Simulation summary

Cr2Te3 (space group P-31c), (11-20) surface by r2SCAN -> workfunction 5.3 eV
(11-20) Al6 Co1 Si2 surface (space group #189), outermost layer Al, subsurface 2 Al by r2SCAN -> workfunction 4.8 eV
(100) Co2 Ni3 Pd2 surface (space group #44), 6.4-Å-thick slab by r2SCAN -> workfunction 4.4 eV
(110) Gd4 Ir1 Te3 surface (space group #217) by r2SCAN+rVV10 -> workfunction 3.6 eV
(110) Ge2 In1 La2 surface (space group #127), outermost layer La, subsurface 2 In by r2SCAN -> workfunction 2.8 eV
(100) Ir1 Rh4 Y5 surface (space group #123), outermost layer 5 Y, subsurface Rh4Ir by r2SCAN -> workfunction 3.5 eV
Gd5Au2Sb (space group I4/mcm), (101) surface, ending in half a plane of Gd over Gd and Au by r2SCAN -> workfunction 2.9 eV
(100) Ca1 Co1 Sb2 surface (space group #129), 8.5-Å-thick slab by vdW-DF (remark: doubtful) -> workfunction 3.7 eV